First-principles data

Compound, Symmetry, Functional, Remark, Total spin moment [μB per formula unit]
titanium lead telluride (Ti6PbTe), Pm-3, r2SCAN+rVV10, the magnetic order is undecided, 4.91
chalcopyrite AgAlS2, I-42d, r2SCAN+rVV10, -, 0.00
intermetallic Ni4MnCu3, I4/mmm, WC, another spin order may be lower, 4.64
rubidium iron sulfide (RbFeS2), C2, r2SCAN+rVV10, -, 0.00
AgHg4O4I, Cc, r2SCAN+rVV10, -, 0.00
Mg2CoCuO6, R3, DFT (LDA), another spin order may be lower, 1.03
NaCu(SO4)F, C2/c, r2SCAN+U, -, 0.00
Ba2Hf2O5Cl2, I4/mmm, optB86b-vdW, -, 0.00
Co5Al6, Immm, DFT (r2SCAN), the magnetic order is undecided, 0.00
lead mercury cadmium sulfide (PbHg3Cd8S12), P1, HSEsol, -, 0.00
C40 NbSi2, P6222, OFR2, -, 0.00
sodium niobium molybdenum oxide (NaNbMoO6), P2_1, DFT (r2SCAN), -, 0.00
C32H30Mn2N2O10, P-1, r2SCAN+rVV10, -, 0.00
Nb2ZnBi2, Immm, DFT (PBE), -, 0.00
strontium niobium oxide (SrNb4O10), P1, DFT (r2SCAN), -, 0.00
lanthanum carbide (LaC2), I4/mcm, DFT (r2SCAN), -, 0.00
Ta4MnPt5, P4/mmm, DFT (r2SCAN), -, 0.00
intermetallic IrRuCo2, P4/mmm, DFT (PBE), another spin order may be lower, 1.94
lithium calcium niobium phosphide (Li3Ca2NbP4), P-3m1, DFT (r2SCAN), -, 0.00
intermetallic Sr2Au3Zn2, Cmcm, DFT (r2SCAN), -, 0.00
OsVF6, P-1, r2SCAN+U, -, 1.00
Cu2CrTe3, C2/m, DFT (r2SCAN), -, 0.00
barium lanthanum vanadium oxide (BaLaV2O6), P2, r2SCAN+U, -, 0.00
barium iron hafnium oxide (BaFe2HfO6), R32, RPBE, another spin order may be lower, 6.29
intermetallic Y2Mn2Co15, R-3m, DFT (r2SCAN), -, 31.49
intermetallic WCo4Al3, I4/mmm, WC, another spin order may be lower, 2.69
2H-TaTe2, -, DFT (r2SCAN), -, 0.00
AuIn15Se16S8, Cm, r2SCAN+rVV10, -, 2.0
1T-PdTe2, -, DFT (r2SCAN), -, 0.00
cesium strontium rhenium oxide (CsSr2ReO6), Pc, DFT (r2SCAN), -, 0.00
silver zinc aluminum selenide (AgZn2AlSe4), I-4, HSE06+D3, -, 0.00
rubidium lithium hafnium telluride (Rb3LiHf11Te24), P-1, r2SCAN+rVV10, -, 0.00